DFT results

Q: What does r2SCAN + spin-orbit coupling give for HAsTeO5 (P21/c)?
A: The valence spin splitting is 0.00 meV, the valence spin splitting coefficient α is 0.00 eV Å, the conduction spin splitting is 0.00 meV and the conduction spin splitting coefficient α is 0.00 eV Å.

Q: What does r2SCAN give for ordered RhSb0.5As0.5 (Pmc2_1, No. 26)?
A: The colour CIELAB (L*) is 77, the colour CIELAB (a*) is -2, the colour CIELAB (b*) is 4 and the colour CIELAB (C*) is 4.

Q: What does HSE06 give for In-site Pd in TlSe-type In0.5Ga0.5Te (25% Pd)?
A: The theoretical gap between filled and empty levels is 0.000 eV.

Task: estimate the r2SCAN + spin-orbit coupling result for conduction-band electrons in Ge2ON2 (Cmc2_1, No. 36).
Answer: Seebeck coefficient at 900 K (doping 1e+18 per cm³) -493 μV/K, Seebeck coefficient at 900 K (doping 1e+19 per cm³) -297 μV/K and Seebeck coefficient at 900 K (doping 1e+20 per cm³) -125 μV/K

Q: What does r2SCAN+rVV10 give for the Bi4Se3(0001) [R-3m]/BaSe3(101) [P-42_1m] interface?
A: The shortest distance across is 3.28 Å and the interface dipole is 0.18 eV.

Task: estimate the PBEsol result for In4Bi3As (P-43m) (wavelength: 532, thickness: 10) (remark: only rough, in a semimetal).
Answer: ratio of the second-greatest to the greatest of the three principal plasma energies 1

Q: What does HSEsol give for ordered Hg0.25Mg0.625Cd0.125Te (Pm, No. 6)?
A: The theoretical band gap is 1.35 eV.

Task: estimate the r2SCAN+U result for VNbF6 (Fm-3m, No. 225).
Answer: gap slope with pressure -11.1 meV/GPa, theoretical gap slope with log volume 0.92 eV, theoretical least direct gap slope with log volume 0.88 eV, log moment slope with log volume 0.23 and hydrostatic bulk modulus 83.4 GPa

Task: estimate the r2SCAN+U result for PaScMnO6 (P312, No. 149).
Answer: electron density of states mass 13 m_e, effective density of conduction states at 300 K 1.1e+21 per cm³, distance to the next conduction band of its spin 0.03 eV, hole mass 2.3 m_e, hole density of states mass 2.3 m_e and effective density of valence states at 300 K 8.8e+19 per cm³

Q: What does PET-OMat-S (machine-learned potential) give for ordered Zr0.5Ti0.5Co2 (F-43m, No. 216)?
A: The bulk modulus is 151 GPa.

Task: estimate the r2SCAN result for RhCoHf2Sb2 (Pm, No. 6).
Answer: electrons per atom (filled shells, Hf 5d) 3.0, band centre from the valence band top (filled shells, Hf 5d) -2.40 eV, electrons per atom (filled shells, Co 3d) 8.1, band centre from the valence band top (filled shells, Co 3d) -1.49 eV, electrons per atom (filled shells, Rh 4d) 8.4 and band centre from the valence band top (filled shells, Rh 4d) -2.95 eV

Q: What does r2SCAN+rVV10 give for NpCs3O2Cl4 (C2/c, No. 15)?
A: The elastic constant (C11) is 27.7 GPa, the elastic constant (C12) is 15.8 GPa, the elastic constant (C13) is 16.3 GPa, the elastic constant (C22) is 25.8 GPa, the elastic constant (C23) is 13.1 GPa and the elastic constant (C33) is 27.3 GPa.

Task: estimate the r2SCAN result for Al at infinite dilution in Ru2Y5 (C2/c, No. 15) (remark: it replaces Y; with a chemical potential of -0.26 eV for the replaced atom).
Answer: heat of solution from its element -0.30 eV

Q: What does optB88-vdW give for AlW2 (I4/mcm, No. 140)?
A: The bulk modulus is 226 GPa.

Task: estimate the r2SCAN+rVV10 result for Cs4RuO4 (C2/m).
Answer: formation energy -1.42 eV per atom

Q: What does HSE06 give for NpMgTl2Se4 (P2/m, No. 10)?
A: The theoretical band gap is 1.31 eV.

Q: What does r2SCAN give for 21H-SiC?
A: The electron density of states mass is 0.91 m_e, the effective density of conduction states at 300 K is 2.2e+19 per cm³, the distance to the next conduction band is 0.37 eV, the hole mass is 1.7 m_e, the hole density of states mass is 2.0 m_e and the effective density of valence states at 300 K is 7.2e+19 per cm³.
In experiments on SiC (6H, P63mc), the hole mass is 1 m_e (single overall value).

Q: What does HSE06 give for Rb7O3F (Cmcm, No. 63)?
A: The theoretical band gap is 2.34 eV.

Q: What does r2SCAN give for Sn2NiFeNb2 (I-42d, No. 122)?
A: The theoretical least direct gap is 0.98 eV and the theoretical band gap with spin-orbit coupling is 0.53 eV.

Q: What does EAM (force field) give for Au4W (I4/m, No. 87)?
A: The volume is 17.4 Å³ per atom.

Q: What does r2SCAN+U give for MgMn4Ta4Nb4O24 (P1)?
A: The net magnetic moment is 0.00 μB per atom.

Q: What does r2SCAN+rVV10 give for As17S12Se58Te13 glass (remark: a learned potential made the glass)?
A: The density is 4.35 g/cm³.

Task: estimate the r2SCAN result for CsCl-type NpAs.
Answer: states at Fermi level with spin-orbit coupling 0.94 per eV per atom

Q: What does r2SCAN+U give for knebelite (FeMnSiO4)?
A: The mean Bader charge (Mn) is 1.54 e, the mean Bader charge (Fe) is 1.51 e, the mean Bader charge (Si) is 3.29 e and the mean Bader charge (O) is -1.59 e.

Q: What does r2SCAN give for a neutral In vacancy in Cd9In14GeS32 (R3m)?
A: The change of the net moment by a vacancy is 0.00 μB.

Task: estimate the r2SCAN+rVV10 result for SnCs2I4Br2 (C2/m, No. 12).
Answer: distance to the next valence band 0.30 eV

Q: What does r2SCAN give for HfCoP (P21/m)?
A: The plasma frequency is 1.89 eV, the rms Fermi velocity is 2.43 ×10⁵ m/s, the resistivity times mean free path is 35.6 ×10⁻¹⁶ Ω m², the lowest plasma frequency is 1.51 eV, the highest plasma frequency is 2.48 eV and the resistivity times mean free path along best axis is 22.6 ×10⁻¹⁶ Ω m².

Task: estimate the r2SCAN result for RuW2B2 (Pnnm, No. 58).
Answer: states at Fermi level with spin-orbit coupling 0.56 per eV per atom and cohesive energy with spin-orbit coupling 7.04 eV/atom

Q: What does r2SCAN give for rock-salt EuS (Fm-3m)?
A: The spin moment of Eu is 6.77 μB.

Task: estimate the r2SCAN result for La3Ni2Sn3 (Cmcm).
Answer: nearest neighbours (Ni–Sn) 2.62 Å, nearest neighbours (La–Sn) 3.21 Å and nearest neighbours (La–Ni) 3.24 Å

Task: estimate the HSE06 result for In2AuNiPd(11-20) surface (P3m1, No. 156) (8.8 Å film).
Answer: work function 4.41 eV

Task: estimate the r2SCAN+rVV10 result for C9H9ClCuN5 (P-1).
Answer: electron mass (at 14° from [1−10]) 1.8 m_e, electron mass (at 16° from [110]) 3.1 m_e and electron mass (at 7° from the normal to the ab plane) 9.5 m_e